Q: What does DFT (r2SCAN) give for Al₄As₃N in P-43m?
A: The cell volume V is 151.4 Å³, the number of atoms in the cell is 8 and the volume per atom is 18.93 Å³.

Q: What does DFT (PBE) give for Zr₂TiNiSi₄ in Pm?
A: The cell volume V is 125.1 Å³ and the number of atoms in the cell is 8.

Q: What does DFT (r2SCAN) give for Li₂AgIn in F-43m?
A: The cell volume V is 280.2 Å³ and the number of atoms in the cell is 16.

Task: estimate the DFT (r2SCAN) result for Sc3GeN in P4/mbm.
Answer: cell volume V (10 atoms) 165.2 Å³ and volume per atom 16.52 Å³

Task: estimate the SevenNet-0 (machine-learned potential) result for TaNb₃O₁₀ in Pm.
Answer: cell volume V 262.9 Å³ and number of formula units Z 1

Q: What does PET-MAD-S 1.6+D3(BJ) (machine-learned potential) give for Mg2NbN3 in C2/c?
A: The cell volume V (24 atoms) is 291.1 Å³.

Task: estimate the r2SCAN+rVV10 result for Na₂CuAs in Cmcm.
Answer: cell volume V 325.9 Å³, number of atoms in the cell 16 and volume per atom 20.37 Å³

Task: estimate the DFT (r2SCAN) result for wadeite-type Rb₂HfSi₃O₉.
Answer: cell volume V 439.8 Å³ and number of formula units Z 2

Q: What does DFT-LDA give for Rb₂CdSe₂O₆ in R-3m?
A: The cell volume V (hexagonal axes, Z = 3) is 540.0 Å³ and the volume per atom is 16.36 Å³.

Q: What does DFT (r2SCAN) give for ordered SrLaSb₀.₇₅As₀.₂₅ in Amm2?
A: The cell volume V (24 atoms) is 816.2 Å³ and the volume per atom is 34.01 Å³.

Q: What does DFT (r2SCAN) give for CsC8 in P6/mmm?
A: The cell volume V is 128.5 Å³ and the number of formula units Z is 1.

Task: estimate the DFT (r2SCAN) result for Y₂Hf₃Ge₄ in Pnma.
Answer: cell volume V 738.0 Å³ and number of formula units Z 4

Q: What does DFT-LDA give for NbNi6Cd in P4/mmm?
A: The cell volume V is 94.13 Å³, the number of formula units Z is 1 and the volume per atom is 11.77 Å³.

Task: estimate the DFT (r2SCAN) result for CsSr₂O₆I in R-3.
Answer: cell volume V (hexagonal axes, 30 atoms) 536.1 Å³

Task: estimate the r2SCAN+rVV10 result for U₂H₂IBr₃ in P3m1.
Answer: cell volume V 200.6 Å³ and number of atoms in the cell 8

Task: estimate the rev-vdW-DF2 result for ordered In₀.₅Ga₀.₅Se in P3m1.
Answer: cell volume V (4 atoms) 128.8 Å³ and volume per atom 32.19 Å³

Task: estimate the DFT (r2SCAN) result for ordered Hf₀.₅Zr₀.₅Ga in I4₁md.
Answer: cell volume V 301.0 Å³ and number of atoms in the cell 16

Q: What does RPBE give for CsCl-type NiSi?
A: The cell volume V (2 atoms) is 23.52 Å³ and the volume per atom is 11.76 Å³.

Task: estimate the DFT (PBEsol) result for SrZnO₂ in P3₁21.
Answer: cell volume V 179.7 Å³ and number of formula units Z 3

Task: estimate the DFT (PBEsol) result for fcc Ag.
Answer: cell volume V 66.48 Å³, number of atoms in the cell 4 and volume per atom 16.62 Å³

Q: What does DFT (r2SCAN) give for V2Rh3Ir3 in Pm?
A: The cell volume V (8 atoms) is 108.7 Å³.

Q: What does DFT (r2SCAN) give for Co₃Pt₁₂Cu in P4/mmm?
A: The cell volume V (Z = 1) is 231.7 Å³.

Q: What does MACE-MPA-0 (machine-learned potential) give for LaBi₂AlO₆ in R3?
A: The cell volume V (hexagonal axes, Z = 3) is 443.4 Å³.

Task: estimate the DFT (r2SCAN) result for Ir₂SiO₆ in P4₂/mnm.
Answer: cell volume V (18 atoms) 174.2 Å³

Task: estimate the PET-OMAD-S (machine-learned potential) result for W₂Mo in Fmmm.
Answer: cell volume V 187.1 Å³ and number of atoms in the cell 12

Task: estimate the DFT (PBEsol) result for BeCl₂ in P3₁21.
Answer: cell volume V (Z = 3) 184.5 Å³ and volume per atom 20.50 Å³

Q: What does hybrid DFT (HSE06) give for BaZr(AsO₄)₂ in C2/m?
A: The cell volume V (24 atoms) is 391.2 Å³.

Task: estimate the MACE-MPA-0 (machine-learned potential) result for NiIr in P4/mmm.
Answer: cell volume V (2 atoms) 25.67 Å³ and volume per atom 12.84 Å³

Task: estimate the GFN1-xTB (tight binding) result for SnSiGe₂ in R3m.
Answer: cell volume V (hexagonal axes) 304.2 Å³ and number of formula units Z 3

Task: estimate the r2SCAN+D3(BJ) result for Bi₄Te₄I₃Cl in Cm.
Answer: cell volume V 903.0 Å³ and number of formula units Z 2

Task: estimate the r2SCAN+U result for BaCdCoF₆ in P-31c.
Answer: cell volume V (Z = 2) 304.7 Å³

Task: estimate the DFT (PBE) result for Ti2VTa2C5 in R-3m.
Answer: cell volume V (hexagonal axes) 311.7 Å³ and number of formula units Z 3